- Ag6AuBi (#123): r2SCAN volume 18.9 Å³/atom
- Sc2SeS (P63/mmc): PBEsol volume 18.2 Å³/atom
- Cu8Al2O7 (#166), without spin polarization: r2SCAN volume 11.1 Å³/atom
- W2VO6 (P42/mnm): HISS volume 10.6 Å³/atom
- WBeB (P-6m2): r2SCAN volume 9.2 Å³/atom
- ScPtGa (#194): HISS+SOC volume 16.9 Å³/atom
- LaRhGa3 (#107): r²SCAN+rVV10+SOC volume 19.5 Å³/atom
- YPdAuIn (F-43m): SevenNet-0 (machine-learned potential) volume 20.7 Å³/atom